First-principles data

## tetragonal Sr3LaSi8 [P-4m2]
r2SCAN meta-GGA results
Drude plasma frequency: 3.20 eV
root-mean-square Fermi velocity: 5.64 ×10⁵ m/s
λ × ρ_0: 30.0 ×10⁻¹⁶ Ω m²
smallest principal plasma frequency: 2.06 eV
ħω_p (max): 3.64 eV
electrical resistivity times electron mean free path (ρ·λ) for transport along the best axis: 24.2 ×10⁻¹⁶ Ω m²

## NbWSiC3 [P3m1], +1.6% biaxial strain in the (10-10) plane
WC results
electronic density of states near the Fermi level (within about 0.2 eV): 0.455 states/eV per atom

## tetragonal ordered Mg0.5Zn0.5Ir2Ga [P4/mmm]
r2SCAN meta-GGA results
Ir 5d partial density of states at the Fermi level per eV per Ir atom: 0.28
Zn 3d partial density of states at the Fermi level per eV per Zn atom: 0.020
Ga 4s partial density of states at the Fermi level per eV per Ga atom: 0.023
Ga 4p partial density of states at the Fermi level per eV per Ga atom: 0.13

## orthorhombic Rb2NaAlAs2 [Ibam]
r2SCAN+rVV10 results
occupied As 4p band center relative to the valence band maximum: -1.42 eV

## hexagonal LiMg2RuH7 [P63/mmc], Tb_Li, chemical potentials set by the host's decomposition products
r2SCAN with HSE06 band edges results
remark: further charges may be stable
defect formation energy ΔH_D,q (q = +2, E_F = E_V): -5.26 eV
defect formation energy ΔH_D,q (q = +1, E_F = E_V): -1.59 eV

## orthorhombic BaCeAuSe3 [Cmcm]
r2SCAN+rVV10 results
mean Bader atomic volume of barium: 26.9 Å^3
mean Bader atomic volume of cerium: 20.5 Å^3
mean Bader atomic volume of gold: 24.1 Å^3
mean Bader atomic volume of selenium: 31.8 Å^3

## monoclinic ordered TiRhSb0.5As0.5 [Pm], V_As, crystallographic site 1b, atomic coordinates (0.62, 0.5, 0.37)
r2SCAN with HSE06 band edges results
remark: further charges may be stable
ZPL (e⁻ capture at q = 0): 0.79 eV
lattice reorganization energy λ (e⁻ capture, initial q = 0): 0.13 eV
average phonon energy for electron capture in charge state 0: 22 meV
lower-bound Huang-Rhys factor for capture of an electron by the defect with charge 0: 5.9
configuration-coordinate crossing-point barrier for electron capture by the 0 charge state: 0.81 eV
E_em (radiative e⁻ capture, initial charge 0): 0.66 eV

## Sc2Ni3Cu [P63/mmc]
r2SCAN meta-GGA results
colour parameter L*: 84
CIELAB a*: 3
color parameter b*: 4
colour coordinate C* (CIELAB): 5

## triclinic C28H40NiO2P2 [P-1]
r2SCAN+rVV10 results
principal component of the electric field gradient at the oxygen site: 12.7 ×10²¹ V/m²
asymmetry parameter η of the O EFG tensor: 0.24
size of the O NMR quadrupolar coupling C_Q: 7.85 MHz
maximum oxygen nuclear quadrupole resonance (NQR) frequency: 2.33 MHz

## Co2InGe [Fm-3m]
rSCAN results
total magnetic moment per atom: 0.41 Bohr magnetons per atom

## α-cadmium sulfate [Pmn21], for T = 300 K
r2SCAN meta-GGA results
constant-volume volumetric heat capacity ρc_v: 2.27 MJ/(m³ K)

## indium nitride, [1-100] axis strained uniaxially by +1.5%
DFT (PBEsol) results
calculated VBM–CBM gap: 0.00 eV
measured: unstrained InN (P63mc): band gap 0.68 eV (300 K, direct)